Calculated properties

Crystal, Symmetry, Theory, Spin-only saturation magnetization μ₀M_s [T]
B2 Fe6 Ga1, "Immm, No. 71", r²SCAN + SOC, 1.79
Fe1 Nb2 Ni9, "P4/mmm, No. 123", r²SCAN + SOC, 0.40